Calculated properties

Q: What does HSE03+SOC give for orthorhombic BaCuSO (Pmmm, no. 47)?
A: The volume of the unit cell is 80.73 Å³, the number of formula units Z is 1 and the volume per atom is 20.18 Å³.

Task: estimate the r²SCAN result for orthorhombic Ba3Ag2Zn2 (Immm, no. 71).
Answer: volume of the unit cell (Z = 2) 464.1 Å³

Q: What does HSE06 give for orthorhombic cesium lead bromide?
A: The volume of the conventional unit cell (Z = 4) is 790.6 Å³.

Task: estimate the r²SCAN+rVV10 result for rhombohedral GeSb2Te4 (GST124) (R3m, no. 160).
Answer: unit cell volume (hexagonal axes, 21 atoms) 658.1 Å³

Q: What does r²SCAN give for monoclinic W2Ga3Al4 (C2/m, no. 12)?
A: The volume of the unit cell is 270.5 Å³ and the number of atoms in the cell is 18.

Task: estimate the PBEsol result for Pb2ZrSnO6 (R3m).
Answer: unit cell volume (hexagonal axes, 30 atoms) 423.6 Å³ and volume per atom 14.12 Å³

Task: estimate the PBEsol result for Y4AsN2Se (P2/m).
Answer: conventional cell volume 147.4 Å³ and number of formula units Z 1

Q: What does r²SCAN give for 2H-gallium(II) sulfide?
A: The unit cell volume is 180.5 Å³, the number of atoms in the cell is 8 and the volume per atom is 22.56 Å³.

Q: What does PET-MAD-S 1.6 (machine-learned potential) give for cubic ScInGe (F-43m, no. 216)?
A: The unit cell volume is 291.1 Å³ and the number of formula units Z is 4.

Task: estimate the r²SCAN result for tetragonal Mn2PdRhTe2 (P-4m2, no. 115).
Answer: cell volume V (6 atoms) 120.7 Å³ and volume per atom 20.11 Å³

Q: What does MS1 give for Au6InSb (P-6m2)?
A: The volume of the unit cell is 146.7 Å³ and the number of atoms in the cell is 8.

Q: What does r²SCAN+rVV10 give for monoclinic KScSnS3 (P21/m, no. 11)?
A: The volume of the unit cell is 291.4 Å³ and the number of formula units Z is 2.

Task: estimate the r²SCAN result for tetragonal In4AsPSb2 (I-4, no. 82).
Answer: volume of the conventional unit cell 494.2 Å³ and number of formula units Z 2

Q: What does r²SCAN+rVV10 give for trigonal CuAl2SbO6 (P3, no. 143)?
A: The unit cell volume is 600.0 Å³, the number of formula units Z is 6 and the volume per atom is 10.00 Å³.

Q: What does r²SCAN give for InAlP2 (Pmc21)?
A: The unit cell volume (8 atoms) is 183.8 Å³.

Task: estimate the PBE result for Gd4Cu2S7 (C2/m).
Answer: unit-cell volume (Z = 2) 566.8 Å³ and volume per atom 21.80 Å³